When indium nitride in R3m is calculated with r²SCAN+D3(BJ), the unit cell volume (hexagonal axes) is 463.9 Å³, the number of formula units Z is 15 and the volume per atom is 15.46 Å³.

We ran HSE06 on MgZn4Se5 in I-4m2 and found that its cell volume is 475.6 Å³, its number of atoms in the cell is 20 and its volume per atom is 23.78 Å³.